Calculated properties

r2SCAN meta-GGA predicts that monoclinic Er$_2$Mo$_3$O$_{10}$(SeO$_3$)$_2$·H$_2$O in P2$_1$/m, no. 11 has a number of electrons in occupied 5d states per Er atom of 1.1, a mean energy of the filled erbium 5d states measured from the valence band edge of -3.91 eV, a number of electrons in occupied 4d states per Mo atom of 3.3, a mean energy of the filled molybdenum 4d states measured from the valence band edge of -5.04 eV, a number of electrons in occupied 1s states per H atom of 0.4 and a mean energy of the filled hydrogen 1s states measured from the valence band edge of -7.13 eV. r2SCAN meta-GGA predicts that Au8Al2Sn in C2/m has a number of electrons in occupied 5p states per Sn atom of 2.8 and an occupied Sn 5p band center relative to the Fermi level of -3.91 eV. r2SCAN meta-GGA gives Pd8SiAs2 in C2/m a number of electrons in occupied 4p states per As atom of 3.4 and an occupied As 4p band center relative to the Fermi level of -5.01 eV. r2SCAN meta-GGA predicts that tetragonal PtRh$_2$Ru in P4/mmm, no. 123 has a number of electrons in occupied 4d states per Ru atom of 7.1, an occupied Ru 4d band center relative to the Fermi level of -3.29 eV, a number of electrons in occupied 4d states per Rh atom of 8.1, an occupied Rh 4d band center relative to the Fermi level of -3.07 eV, a number of electrons in occupied 5d states per Pt atom of 8.9 and an occupied Pt 5d band center relative to the Fermi level of -3.65 eV. r2SCAN+rVV10 gives Tl4Bi3InS8 in R-3m a number of electrons in occupied 5s states per In atom of 1.0, a mean energy of the filled indium 5s states measured from the valence band edge of -6.50 eV, a number of electrons in occupied 5p states per In atom of 1.5, a number of electrons in occupied 3p states per S atom of 4.6 and a mean energy of the filled sulfur 3p states measured from the valence band edge of -2.84 eV. r2SCAN+rVV10 gives NaInSnCl4 in P21/m a number of electrons in occupied 5s states per In atom of 1.9, a mean energy of the filled indium 5s states measured from the valence band edge of -2.03 eV, a number of electrons in occupied 5p states per In atom of 0.8, a number of electrons in occupied 5s states per Sn atom of 1.8, a mean energy of the filled tin 5s states measured from the valence band edge of -5.13 eV and a number of electrons in occupied 5p states per Sn atom of 1.5. r2SCAN+U gives rhombohedral F$_6$NiSn in R$\bar{3}$, no. 148 a number of electrons in occupied 2p states per F atom of 5.6 and a mean energy of the filled fluorine 2p states measured from the valence band edge of -2.72 eV. r2SCAN+rVV10 predicts that C16H14F2O3S in P1 has a number of electrons in occupied 2p states per C atom of 2.7, a mean energy of the filled carbon 2p states measured from the valence band edge of -5.06 eV, a number of electrons in occupied 1s states per H atom of 0.7, a mean energy of the filled hydrogen 1s states measured from the valence band edge of -5.52 eV, a number of electrons in occupied 2p states per O atom of 4.5 and a mean energy of the filled oxygen 2p states measured from the valence band edge of -3.23 eV. r2SCAN meta-GGA gives cubic AuInSn in F$\bar{4}$3m, no. 216 a number of electrons in occupied 5s states per Sn atom of 1.5, an occupied Sn 5s band center relative to the Fermi level of -7.22 eV, a number of electrons in occupied 5p states per Sn atom of 2.6 and an occupied Sn 5p band center relative to the Fermi level of -3.59 eV. r2SCAN meta-GGA predicts that monoclinic Pd$_8$Ti$_2$Zn in C2/m, no. 12 has a number of electrons in occupied 3d states per Ti atom of 2.6, an occupied Ti 3d band center relative to the Fermi level of -2.68 eV, a number of electrons in occupied 4d states per Pd atom of 9.3, an occupied Pd 4d band center relative to the Fermi level of -3.19 eV, a number of electrons in occupied 3d states per Zn atom of 10 and an occupied Zn 3d band center relative to the Fermi level of -7.16 eV. r2SCAN meta-GGA predicts that tetragonal CoFe$_5$Rh$_2$ in I4/mmm, no. 139 has a number of electrons in occupied 3d states per Fe atom of 6.6, an occupied Fe 3d band center relative to the Fermi level of -3.28 eV, a number of electrons in occupied 3d states per Co atom of 7.8, an occupied Co 3d band center relative to the Fermi level of -2.87 eV, a number of electrons in occupied 4d states per Rh atom of 8.4 and an occupied Rh 4d band center relative to the Fermi level of -3.21 eV. r2SCAN+rVV10 gives monoclinic Br$_4$EuGe in C2, no. 5 a number of electrons in occupied 4p states per Br atom of 5.3 and a mean energy of the filled bromine 4p states measured from the valence band edge of -4.66 eV. r2SCAN meta-GGA predicts that tetragonal As$_4$PSc$_5$ in I4/m, no. 87 has a number of electrons in occupied 3d states per Sc atom of 1.8, a number of electrons in occupied 4s states per As atom of 1.6, an occupied As 4s band center relative to the Fermi level of -10.69 eV, a number of electrons in occupied 4p states per As atom of 4.1, an occupied As 4p band center relative to the Fermi level of -2.60 eV and a number of electrons in occupied 3p states per P atom of 4.1. r2SCAN+U+rVV10 gives NaAgFeCl5 in C2/c a number of electrons in occupied 4d states per Ag atom of 9.9, a mean energy of the filled silver 4d states measured from the valence band edge of -1.53 eV, a number of electrons in occupied 3d states per Fe atom of 5.8, a mean energy of the filled iron 3d states measured from the valence band edge of -6.08 eV, a number of electrons in occupied 3p states per Cl atom of 5.6 and a mean energy of the filled chlorine 3p states measured from the valence band edge of -2.27 eV. r2SCAN meta-GGA predicts that Dy8CoGa3 in P6_3mc has a number of electrons in occupied 5d states per Dy atom of 2.1, a mean energy of the filled dysprosium 5d states measured from the valence band edge of -1.66 eV, a number of electrons in occupied 3d states per Co atom of 7.9, a mean energy of the filled cobalt 3d states measured from the valence band edge of -1.73 eV, a number of electrons in occupied 4s states per Ga atom of 1.2 and a mean energy of the filled gallium 4s states measured from the valence band edge of -6.41 eV. r2SCAN meta-GGA predicts that TiNi10B3 in Fm-3m has a number of electrons in occupied 3d states per Ti atom of 2.8, an occupied Ti 3d band center relative to the Fermi level of -2.81 eV, a number of electrons in occupied 3d states per Ni atom of 8.8, an occupied Ni 3d band center relative to the Fermi level of -2.28 eV, a number of electrons in occupied 2p states per B atom of 2.8 and an occupied B 2p band center relative to the Fermi level of -4.79 eV.